Computed values

## Al<sub>2</sub>CaO<sub>4</sub> (No. 11)
r²SCAN, of the electrons alone, at long wavelengths results
refractive index (RI): 1.756
linear birefringence: 0.020
expt.: Al2CaO4 (P21/c): refractive index = 1.643 (at 589 nm), size of the birefringence = 0.02 (single crystal, at 589 nm)

## AgIn6Ga2 (C2/m)
DFT (r2SCAN) results
intraband plasma frequency: 7.05 eV
root-mean-square Fermi velocity: 11.3 ×10⁵ m/s
ρ<sub>0λ</sub> product: 11.6 ×10⁻¹⁶ Ω m²
minimum plasma frequency: 5.64 eV
maximum plasma energy ħω_p: 8.47 eV
product of bulk resistivity and mean free path (ρ<sub>0λ</sub>) along the optimal axis: 8.35 ×10⁻¹⁶ Ω m²

## La3Rh2Pt2Ge4 (Immm)
DFT (r2SCAN) results
C<sub>11</sub>: 143 GPa
C<sub>12</sub>: 89.3 GPa
C<sub>13</sub>: 85.8 GPa
C<sub>22</sub>: 199 GPa
C<sub>23</sub>: 106 GPa
C<sub>33</sub>: 193 GPa

## barium orthostannate (001) covered by silver(100)
r²SCAN+rVV10 results
remark: this method failed a lab check: work of separation
work per unit area to separate the interface into two free surfaces: 0.674 J m-2